According to r2SCAN meta-GGA, La$_8$RuRh$_2$Pd [P2/m, monoclinic] has a principal component of the electric field gradient at the palladium site of 6.59 ×10²¹ V/m², a (V$_{xx}$ − V$_{yy}$)/V$_{zz}$ at the Pd site of 0.26, a Pd quadrupolar coupling constant C$_Q$ (absolute value) of 105 MHz and a frequency of the uppermost Pd NQR line of 31.1 MHz. According to r2SCAN+U, CaAgFeF$_6$ [P4$_2$nm, tetragonal] has a principal component of the electric field gradient at the silver site of -3.38 ×10²¹ V/m², a (V$_{xx}$ − V$_{yy}$)/V$_{zz}$ at the Ag site of 0.75, a principal component of the electric field gradient at the calcium site of 1.48 ×10²¹ V/m², a (V$_{xx}$ − V$_{yy}$)/V$_{zz}$ at the Ca site of 0.14, a Ca quadrupolar coupling constant C$_Q$ (absolute value) of 1.46 MHz and a frequency of the uppermost Ca NQR line of 0.313 MHz. According to r2SCAN+U, TlBa$_2$Cr$_2$F$_{11}$ [I4/mmm, tetragonal] has a principal component of the electric field gradient at the thallium site of -3.19 ×10²¹ V/m², a (V$_{xx}$ − V$_{yy}$)/V$_{zz}$ at the Tl site of 0.00, a principal component of the electric field gradient at the barium site of -3.13 ×10²¹ V/m², a (V$_{xx}$ − V$_{yy}$)/V$_{zz}$ at the Ba site of 0.00, a Ba quadrupolar coupling constant C$_Q$ (absolute value) of 17.8 MHz and a frequency of the uppermost Ba NQR line of 8.92 MHz. According to r2SCAN meta-GGA, Ca2SiB2O7 [P-421m] has a principal component of the electric field gradient at the calcium site of 2.37 ×10²¹ V/m², a (V$_{xx}$ − V$_{yy}$)/V$_{zz}$ at the Ca site of 0.71, a Ca quadrupolar coupling constant C$_Q$ (absolute value) of 2.34 MHz, a frequency of the uppermost Ca NQR line of 0.475 MHz, a principal component of the electric field gradient at the silicon site of 2.62 ×10²¹ V/m² and a (V$_{xx}$ − V$_{yy}$)/V$_{zz}$ at the Si site of 0.00. According to r2SCAN+U, Rb$_2$MoF$_6$ [P$\bar{3}$m1, trigonal] has a principal component of the electric field gradient at the rubidium site of -0.178 ×10²¹ V/m², a (V$_{xx}$ − V$_{yy}$)/V$_{zz}$ at the Rb site of 0.00, a Rb quadrupolar coupling constant C$_Q$ (absolute value) of 0.573 MHz, a frequency of the uppermost Rb NQR line of 0.287 MHz, a principal component of the electric field gradient at the molybdenum site of 20.0 ×10²¹ V/m² and a (V$_{xx}$ − V$_{yy}$)/V$_{zz}$ at the Mo site of 0.00. According to r2SCAN+rVV10, Cl2 I4 Th1 Tl2 [C2/m] has a principal component of the electric field gradient at the thallium site of -2.24 ×10²¹ V/m², a (V$_{xx}$ − V$_{yy}$)/V$_{zz}$ at the Tl site of 0.07, a principal component of the electric field gradient at the thorium site of -32.4 ×10²¹ V/m², a (V$_{xx}$ − V$_{yy}$)/V$_{zz}$ at the Th site of 0.08, a Th quadrupolar coupling constant C$_Q$ (absolute value) of 2434 MHz and a frequency of the uppermost Th NQR line of 729 MHz. At the r2SCAN+U level, GaAlCrF$_6$ [C2, monoclinic] shows a principal component of the electric field gradient at the gallium site of 2.73 ×10²¹ V/m², a (V$_{xx}$ − V$_{yy}$)/V$_{zz}$ at the Ga site of 0.02, a Ga quadrupolar coupling constant C$_Q$ (absolute value) of 11.3 MHz, a frequency of the uppermost Ga NQR line of 5.64 MHz, a principal component of the electric field gradient at the aluminum site of 0.42 ×10²¹ V/m² and a (V$_{xx}$ − V$_{yy}$)/V$_{zz}$ at the Al site of 0.22. At the r2SCAN+rVV10 level, YCo [R$\bar{3}$m, rhombohedral] shows a principal component of the electric field gradient at the yttrium site of -0.41 ×10²¹ V/m², a (V$_{xx}$ − V$_{yy}$)/V$_{zz}$ at the Y site of 0.00, a principal component of the electric field gradient at the cobalt site of 4.37 ×10²¹ V/m², a (V$_{xx}$ − V$_{yy}$)/V$_{zz}$ at the Co site of 0.00, a Co quadrupolar coupling constant C$_Q$ (absolute value) of 44.4 MHz and a frequency of the uppermost Co NQR line of 9.50 MHz.